crystal & symmetry & theory & E$_{form}$ [eV per atom] \\
\hline
PdPtAgHg & I4/mmm & r2SCAN & -0.10 \\
Cs$_{2}$Cu$_{9}$Te$_{2}$Se$_{5}$ & I4mm & PBE & -0.33 \\
BaI$_{4}$ & Cm & r2SCAN & -1.23 \\
LuRuH & P4/mmm & r2SCAN+rVV10 & -0.54 \\